Simulation summary

According to DFT (r2SCAN), Nb substituting for Si in chalcopyrite MgSiP2 in I-42d (1 in 10) has a unit-cell parameter a of 5.706 Å, a lattice constant c of 10.38 Å, an average distance from the dopant site to its 4 nearest neighbors of 2.401 Å and a per-atom volume change ΔV/V0 of 1.642 %. According to DFT (r2SCAN), monoclinic C1 Ge1 Si3 Sn5 in Cm (biaxially strained by -1.5% in the (001) plane) has a unit-cell parameter a of 21.15 Å, a b-axis length of 4.061 Å, a lattice constant c of 5.906 Å, a density of 5.177 g/cm3, a mean NN distance of 2.384 Å and a shortest center-to-vertex distance in the Si coordination polyhedron of 2.379 Å. According to DFT (r2SCAN), a chromium-on-aluminum substitution in cubic double perovskite strontium aluminum niobate (1 out of 4) has a unit-cell parameter a of 7.811 Å, an average distance from the dopant site to its 6 nearest neighbors of 1.950 Å and a per-atom volume change ΔV/V0 of 0.905 %. At the r2SCAN+rVV10 level, ZrIr2SSe5 in Cm (at 3 GPa) shows a unit-cell parameter a of 13.17 Å, a b-axis length of 3.627 Å, a lattice constant c of 7.883 Å, a density of 8.305 g/cm3, a mean NN distance of 2.467 Å and a shortest center-to-vertex distance in the Se coordination polyhedron of 2.481 Å. At the DFT (r2SCAN) level, trigonal Ag1 Pt2 in P3 shows a unit-cell parameter a of 5.597 Å and a lattice constant c of 6.977 Å. At the r2SCAN+D3(BJ) level, Sn2PtSe5S in Cm shows a unit-cell parameter a of 13.70 Å, a b-axis length of 3.760 Å, a lattice constant c of 8.716 Å, a density of 6.547 g/cm3, a mean NN distance of 2.566 Å and a lattice parameter β (conventional cell) of 103.8 degrees. At the hybrid DFT (HSE06) level, rhombohedral In3 N7 Sc4 in R3 shows a unit-cell parameter a of 8.523 Å and a lattice constant c of 7.895 Å. At the DFT (r2SCAN) level, antiperovskite La3AlC shows a unit-cell parameter a of 5.216 Å, a density of 5.332 g/cm3, a mean NN distance of 2.824 Å and an average distance between La and its 2 nearest neighbours of 2.608 Å. According to DFT-PBEsol, tetragonal Au2 In1 Ti3 in P4/mmm (under 4 GPa) has a unit-cell parameter a of 2.901 Å, a lattice constant c of 11.82 Å, a density of 10.89 g/cm3, a mean NN distance of 2.809 Å, a shortest center-to-vertex distance in the In coordination polyhedron of 2.901 Å and a distance from In to its farthest first-shell neighbor of 2.941 Å. According to DFT (r2SCAN), CoCu5 in P4/mmm has a unit-cell parameter a of 2.489 Å, a lattice constant c of 11.01 Å, a density of 9.169 g/cm3, a mean NN distance of 2.489 Å, a shortest center-to-vertex distance in the Co coordination polyhedron of 2.489 Å and a distance from Co to its farthest first-shell neighbor of 2.550 Å. According to r2SCAN+D3(BJ), NbSn2Te3SSe2 in Cm has a unit-cell parameter a of 14.50 Å, a b-axis length of 3.859 Å, a lattice constant c of 9.640 Å, a density of 5.774 g/cm3, a mean NN distance of 2.695 Å and a lattice parameter β (conventional cell) of 105.6 degrees. At the DFT (r2SCAN) level, hexagonal C1 Ti1 Zr2 in P-6m2 shows a unit-cell parameter a of 3.182 Å and a lattice constant c of 15.72 Å. According to DFT (r2SCAN), tetragonal Al2 In1 N4 Sc1 in P-4m2 has a unit-cell parameter a of 3.281 Å, a lattice constant c of 9.359 Å, a density of 4.446 g/cm3, a mean NN distance of 1.971 Å, a shortest center-to-vertex distance in the Sc coordination polyhedron of 2.085 Å and a distance from Sc to its farthest first-shell neighbor of 2.085 Å. According to DFT (r2SCAN), an arsenic-on-oxygen substitution (4-fold site) in A-type yttrium(III) oxide in P-3m1 (3.7% As-doped) has a unit-cell parameter a of 3.739 Å, a lattice constant c of 5.872 Å, an average distance from the dopant site to its 4 nearest neighbors of 2.668 Å and a per-atom volume change ΔV/V0 of 5.061 %. According to DFT (r2SCAN), tetragonal Ag1 Mg1 Se4 Zn2 in I-42m has a unit-cell parameter a of 5.644 Å and a lattice constant c of 12.25 Å. At the hybrid DFT (HSE06) level, tetragonal Al4 Ga1 N5 in I4/m shows a unit-cell parameter a of 6.439 Å, a lattice constant c of 4.068 Å, a density of 4.878 g/cm3, a mean NN distance of 2.008 Å and an average distance between Ga and its 6 nearest neighbours of 2.063 Å.